{"formula": "monolayer SnSe on Zn(0001)", "xc": "r2SCAN+rVV10", "unrelaxed work of adhesion [J/m^2]": 0.570, "interlayer distance [Å]": 3.02, "contact work function [eV]": 4.26, "VL shift on addition of the two-dimensional layer [eV]": -0.206}
{"formula": "yttrium mononitride", "sg": "P63/mmc", "xc": "DFT (r2SCAN)", "centre of the most intense infrared absorption band [cm^-1]": 433, "absolute infrared intensity of the most intense band [km/mol]": 1565, "total intensity of the IR-active modes [km/mol]": 2921, "maximum polar LO phonon wavenumber [cm^-1]": 619}
{"formula": "NbSe2Cl2", "sg": "P-1", "xc": "r2SCAN+rVV10", "exfoliation energy per unit area [meV/Å²]": 15.2, "energy per atom required to isolate a layer from the bulk [meV atom⁻¹]": 55, "IE (monolayer) [eV]": 5.53, "depth of the monolayer conduction band minimum below the vacuum level [eV]": 4.15, "monolayer thickness t (top to bottom atomic plane) [Å]": 4.36}
{"formula": "buckhornite (AuBiPb2S3Te2)", "xc": "r2SCAN+rVV10", "maximum phonon frequency [cm^-1]": 279, "phonon band centre [cm^-1]": 118, "equivalent Debye temperature for the first phonon frequency moment [K]": 226, "largest frequency gap in the phonon band structure [cm^-1]": 20, "zero-point energy [meV atom⁻¹]": 21.9, "specific heat c_v at 298 K [J/g·K]": 0.185}
{"formula": "Mg4O10Ti3", "sg": "P-1", "xc": "DD-RSH-CAM", "calculated lowest direct band-to-band transition energy minus band gap in DD-RSH-CAM [eV]": 0.15}
{"formula": "Al3Si2Y2", "sg": "C2/m", "xc": "DFT (r2SCAN)", "vibrational free energy F_vib at T = 50 K [meV atom⁻¹]": 41, "vibrational free energy F_vib at T = 100 K [meV atom⁻¹]": 40, "vibrational free energy F_vib at T = 200 K [meV atom⁻¹]": 27, "vibrational free energy F_vib at T = 298 K [meV atom⁻¹]": 4, "vibrational free energy F_vib at T = 600 K [meV atom⁻¹]": -106, "vibrational free energy F_vib at T = 1000 K [meV atom⁻¹]": -311}
{"formula": "Ca2Au2Ga3", "sg": "C2/m", "xc": "DFT (r2SCAN)", "N(E_F) including spin-orbit coupling [per eV per atom]": 0.44}
{"formula": "BaNpPdTe3", "sg": "P21/m", "xc": "r2SCAN+rVV10", "5p orbital population per Ba atom (occupied states)": 6.0, "band center ε_5p − E_F of occupied Ba states [eV]": -13.65, "4d orbital population per Pd atom (occupied states)": 9.4, "band center ε_4d − E_F of occupied Pd states [eV]": -2.60, "6d orbital population per Np atom (occupied states)": 2.1, "5f orbital population per Np atom (occupied states)": 4.2}
{"formula": "CoFe3Ga", "sg": "Cm", "xc": "PBEsol+DMFT at 600 K with a fixed double counting, paramagnetic", "band gap of the paramagnetic state from DMFT [eV]": 0.0, "maximum DMFT instantaneous local moment √⟨m_z²⟩ [μB]": 2.62, "largest screened local moment along one axis from paramagnetic DMFT [μB]": 2.32}
{"formula": "AgAs2AuBa2", "sg": "P-6m2", "xc": "r2SCAN+rVV10", "abs. cross section per particle volume (small sphere in water, 400–700 nm) [μm²/μm³]": 13, "abs. cross section per particle volume (small sphere in water, 700–1350 nm) [μm²/μm³]": 2.0}
{"formula": "ZnGaAl2", "sg": "P4/mmm", "xc": "DFT (r2SCAN)", "bandwidth of hyperbolic dispersion [eV]": 0.00, "mean imaginary part of the interband dielectric function from 800 to 2500 nm": 41}
{"formula": "Cd4Hg3I2Te6", "sg": "Cm", "xc": "r2SCAN+rVV10", "shear modulus G [GPa]": 9.5, "tensile modulus [GPa]": 25.5}
{"formula": "NiPt5", "sg": "C2/m", "xc": "r2SCAN + spin-orbit coupling", "orbital magnetic moment of nickel with spins along [0.57 0 1] [μB]": 0.000}
{"formula": "amorphous Zn54Ga46 oxide", "xc": "r2SCAN+rVV10", "remark": "a learned potential made the glass", "Cahill-Pohl minimum thermal conductivity at 300 K [W m-1 K-1]": 0.97, "high-T Cahill-Watson-Pohl minimum thermal conductivity [W m-1 K-1]": 1.1, "longitudinal acoustic (LA) sound velocity v_LA [km s⁻¹]": 5.14, "transverse speed of sound [km s⁻¹]": 2.64}
{"formula": "Ge2Te3", "sg": "R-3", "xc": "r2SCAN+rVV10", "calculated density [g/cm³]": 5.22, "energy above the lowest-energy combination of other phases [meV atom⁻¹]": 28, "cohesive energy (E_coh) [eV atom⁻¹]": 3.15}
{"formula": "CaCrLaO6W", "sg": "Pc", "xc": "DFT (r2SCAN)", "T_C [K]": 367, "mean-field ordering temperature [K]": 498, "Curie-Weiss temperature θ_CW [K]": -386, "spin-wave bandwidth [meV]": 158, "spin-wave stiffness [meV Å²]": 1460, "exchange stiffness constant [pJ/m]": 4.9}
{"formula": "Cu2BeSiSe4", "sg": "I-42m", "xc": "HSE06 + spin-orbit coupling", "intrinsic electrical conductivity divided by the relaxation time at 900 K [×10¹⁸ per Ω m s]": 0.00027}
{"formula": "BiHfO6Zr", "sg": "Cmm2", "xc": "DFT (r2SCAN)", "4d orbital population per Zr atom (occupied states)": 1.7, "occupied Zr 4d band center relative to the valence band maximum [eV]": -3.98, "2p orbital population per O atom (occupied states)": 5.0, "occupied O 2p band center relative to the valence band maximum [eV]": -3.10}
{"formula": "MgNiO7P2", "sg": "C2", "xc": "r2SCAN+U", "mean-field ordering temperature [K]": 6.3, "Curie-Weiss temperature θ_CW [K]": -6.3}
{"formula": "potassium tetrabromozincate", "sg": "P21", "xc": "r2SCAN and r2SCAN+rVV10", "remark": "signs depend on the cell's orientation", "Pockels tensor component r32 [pm/V]": -2.73, "Pockels tensor component r52 [pm/V]": 1.00, "Pockels tensor component r22 [pm/V]": 0.49, "Pockels tensor component r43 [pm/V]": -0.47, "Pockels tensor component r12 [pm/V]": -0.22, "Pockels tensor component r63 [pm/V]": 0.15}
{"formula": "CrMnAsF", "sg": "Pmmn", "xc": "r2SCAN+rVV10", "FM stabilisation energy against the most favourable competing order [meV per magnetic atom]": -208}
{"formula": "CoNiO3", "sg": "R3", "xc": "r2SCAN+U", "cell volume per atom [Å³ per atom]": 8.8}
{"formula": "Pd2Pt", "sg": "Cmcm", "case": "-4.5% uniaxial strain along [001], other dimensions held", "xc": "DFT (r2SCAN)", "lowest optical phonon frequency at Γ (imaginary shown as negative) [cm^-1]": 102.9}
{"formula": "Ba2Br2Te", "sg": "P-3m1", "xc": "r2SCAN+rVV10", "lattice thermal conductivity along the most conductive direction at 300 K (BTE, r2SCAN) [W m-1 K-1]": 1.85}
{"formula": "Sb6Sn2Sr5", "sg": "Pbam", "xc": "r2SCAN+rVV10", "hull distance [meV atom⁻¹]": 0.0, "cohesive energy (E_coh) [eV atom⁻¹]": 3.50, "calculated density [g/cm³]": 5.24, "ΔH_f (incl. SOC) [eV atom⁻¹]": -0.932}
{"formula": "YHfAu6", "sg": "Pmm2", "xc": "DFT (r2SCAN)", "4d orbital population per Y atom (occupied states)": 2.3, "band center ε_4d − E_F of occupied Y states [eV]": -3.32, "5d orbital population per Hf atom (occupied states)": 3.1, "band center ε_5d − E_F of occupied Hf states [eV]": -3.11, "5d orbital population per Au atom (occupied states)": 9.6, "band center ε_5d − E_F of occupied Au states [eV]": -4.88}
{"formula": "HfO6V3", "sg": "R-3", "xc": "hybrid DFT (HSE06)", "remark": "doubtful: a missing or small moment may come from starting with too little spin, or none", "calculated electronic band gap [eV]": 2.20}
{"formula": "NaNbOBr4", "sg": "C2", "xc": "r2SCAN+rVV10 shifted to the HSE06 gap", "long-wavelength limit of the optical refractive index n_∞": 2.18, "high-frequency dielectric constant ε_∞": 4.75, "real refractive index (589 nm)": 2.39, "long-wavelength birefringence": 0.273, "Δn(589 nm)": 0.458, "direct absorption onset at α = 1 μm⁻¹ [eV]": 2.67}
{"formula": "4H-SiC", "sg": "P63mc", "case": "Mg on Si's site next to S on C's site", "xc": "hybrid DFT (HSE06)", "binding energy of the complex for Mg_Si[-1] + S_C[+2] ⇌ (Mg_Si-S_C)[+1] (energy released on pairing) [eV]": 1.85, "binding energy of the complex for Mg_Si[-2] + S_C[+2] ⇌ (Mg_Si-S_C)[0] (energy released on pairing) [eV]": 2.62}
{"formula": "Rb2MnBr2Cl2", "sg": "Cmm2", "case": "2 + 2 superlattice", "xc": "DFT (r2SCAN)", "remark": "not the ground state; doubtful", "hole effective mass m_h* harmonically averaged over directions [m₀]": 0.575}
{"formula": "LiNaS", "sg": "P4/nmm", "xc": "AFQMC on cohesion (against r2SCAN+rVV10)", "AFQMC correction to the cohesive energy [eV atom⁻¹]": 0.00}
{"formula": "Sr2Zr7O16", "sg": "R-3", "case": "Sr on Zr's site, site 18f at 0.0 0.37 0.89", "xc": "r2SCAN with HSE06 band edges", "remark": "further charges may be stable", "N_unpaired (q = 0)": 0.00, "N_unpaired (q = -1)": 1, "N_unpaired (q = -2)": 0.00}